Computed values

Lu$_{3}$Ba$_{4}$NaH$_{6}$O$_{6}$ in R-3c; r2SCAN+U ΔSCF, scaled to measurement; estimated E$_{abs}$ (Ce³⁺, lowest 4f→5d) 1.91 eV
Th(111) (Fm-3m)/RbSmSe$_{2}$(10-14) (R-3m); r2SCAN+rVV10; closest atomic contact across the interface 3.09 Å